First-principles data

Sr2CeIrO6 (P21/c) | MACE-MPA-0 (machine-learned potential) | conventional cell volume (20 atoms) 288.0 Å³
tetradymite-type Sb2Te2Se (R-3m) | PBE0 | conventional cell volume (hexagonal axes) 483.2 Å³ | number of formula units Z 3 | volume per atom 32.21 Å³
orthorhombic Sn2 Zr1 (Fddd) | PET-OMAD-S (machine-learned potential) | conventional cell volume (Z = 8) 530.5 Å³
ScNbB2 (Pmn21) | DFT-PBE | conventional cell volume (8 atoms) 97.83 Å³